Calculated properties

Co2HfGe [P63/mmc]; r²SCAN; E_f: -0.38 eV atom⁻¹
ZrRuSi [Pnma]; PET-MAD-S 1.6 (machine-learned potential); E_f: -0.99 eV atom⁻¹
Hf3Bi2N2 [P63/mmc]; r²SCAN; E_f: -1.08 eV atom⁻¹
PaIrSn [F-43m]; r²SCAN; E_f: -0.76 eV atom⁻¹
hR24-WB3 [R-3m]; SCAN+rVV10; E_f: -0.24 eV atom⁻¹
Sc3Mg12Zr [P4/mmm]; r²SCAN; E_f: -0.01 eV atom⁻¹
Ag5Fe2F12 [C2/m]; r2SCAN+U; E_f: -1.79 eV atom⁻¹
AgNiSe2 [P63/mmc]; r²SCAN; E_f: -0.21 eV atom⁻¹
MgCdZn3Se5 [R3m]; PBEsol; E_f: -0.74 eV atom⁻¹
rubidium telluride (Rb2Te) [P4/nmm]; HSE06; E_f: -1.06 eV atom⁻¹
Mo3RuB3 [Cmcm]; r²SCAN; E_f: -0.40 eV atom⁻¹
CmPoBr [P4/nmm]; r2SCAN+rVV10; E_f: -1.55 eV atom⁻¹